Calculated properties

| Formula | Symmetry | System | Theory | Result |
|---|---|---|---|---|
| Sc12ZnAl3 | P4/mmm | - | r²SCAN | electric field gradient Vzz at Zn 0.27 ×10²¹ V/m²; η of the EFG at Zn 0.00; absolute value of the nuclear quadrupole coupling constant of zinc 0.794 MHz; maximum zinc nuclear quadrupole resonance (NQR) frequency 0.238 MHz |
| InAlP₂ | No. 122 | conduction electrons | r²SCAN with spin–orbit coupling | thermoelectric power at 300 K and a carrier density of 1e+18 cm⁻³ -398 μV/K; thermoelectric power at 300 K and a carrier density of 1e+19 cm⁻³ -212 μV/K; thermoelectric power at 300 K and a carrier density of 1e+20 cm⁻³ -106 μV/K; thermoelectric power at 300 K and a carrier density of 1e+21 cm⁻³ -38 μV/K |